r2SCAN+rVV10 gives CrNb2Te6 (C2/m) a plasma frequency of 2.06 eV, a rms Fermi velocity of 3.16 ×10⁵ m/s, a resistivity times mean free path of 40.7 ×10⁻¹⁶ Ω m², a lowest plasma frequency of 1.30 eV, a highest plasma frequency of 2.52 eV and a resistivity times mean free path along best axis of 27.7 ×10⁻¹⁶ Ω m².